[r2SCAN+rVV10] KYS2 in R-3m: net moment = 0.0 μB/atom
[HSE] monoclinic SrCuCrF7 in C2/c: net moment = 0.0 μB/atom
[r²SCAN] PbHgO2 in R-3m: net moment = 0.0 μB/atom
[r2SCAN+rVV10] trigonal PbBiSbO6 in P312: net moment = 0.0 μB/atom
[HSE06+D3] monoclinic PbSnI4 in P2_1/m: net moment = 0.0 μB/atom
[GGA-PBE] tetragonal Na2Pt in I4/mcm: net moment = 0.0 μB/atom
[r²SCAN] tetragonal Sr2CoMnO5 in P4/mmm (remark: the magnetic order is undecided): net moment = 0.1 μB/atom
[r²SCAN] hexagonal U2TaN3 in P6_3/mmc: net moment = 0.0 μB/atom
[r2SCAN+rVV10] Ca2BCF3 in P4/mbm: net moment = 0.0 μB/atom
[r2SCAN+rVV10] tetragonal NaAlTe2 in I-42d: net moment = 0.0 μB/atom
[r2SCAN+rVV10] rhombohedral Tl4Pb3Se3S2 in R-3m: net moment = 0.0 μB/atom
[r²SCAN] tetragonal FeCoNiP in I-4: net moment = 1.0 μB/atom
[r²SCAN] α-ErAlB4 (remark: 4f moments left out): net moment = 0.0 μB/atom
[r²SCAN] zvyagintsevite (Pd3Pb): net moment = 0.0 μB/atom
[r²SCAN] LiVN2 in I-42d: net moment = 0.0 μB/atom
[GGA-PBEsol] orthorhombic VSnS4 in Cmmm, at 1 GPa: net moment = 0.2 μB/atom
[r²SCAN] In3SiTe2 in P-3m1: net moment = 0.0 μB/atom
[GGA-PBEsol] tetragonal La4Ac2O6Te3 in I4/mmm: net moment = 0.0 μB/atom
[GGA-PBE] orthorhombic NiCl3 in Fdd2: net moment = 0.0 μB/atom
[GGA-PBEsol] Au5Ga4Sb3 in R-3m: net moment = 0.0 μB/atom
[r²SCAN] hexagonal DyNbN2 in P6_3/mmc (remark: 4f moments left out): net moment = 0.0 μB/atom
[r2SCAN+rVV10] VO2(R): net moment = 0.3 μB/atom
[r2SCAN+rVV10] rhombohedral Bi4Fe6O15 in R3m: net moment = 0.0 μB/atom
[r2SCAN+rVV10] monoclinic RuTe2 in P2_1/m: net moment = 0.0 μB/atom